Simulation summary

According to DFT-PBEsol, neutral Vac_Al (next to 3 As and 1 Sb) in Ga₄Al₂As₃Sb₃ (P3m1) (36-site supercell) (remark: doubtful: the moment doesn't fit the electron count, so bands are partly filled on this k-mesh) has a total magnetization of the cell of 0.554 μB and a maximum local spin moment of 0.059 μB.
At the r2SCAN+D3(BJ) level, Te_I in beta-copper(I) iodide (P-3m1) (site fraction 1/18) shows a total magnetization of the cell of 1 μB and a maximum local spin moment of 0.152 μB.